compound & symmetry & functional & remark & TCW [K] \\
\hline
HfZrTiIn & P4/nmm & DFT (r2SCAN) & With all its spins parallel, the crystal lies 5.0 meV per spin above this order in r2SCAN, which is far less than in the model. So its spins don't follow the model, and none of these values can be relied on & -77 \\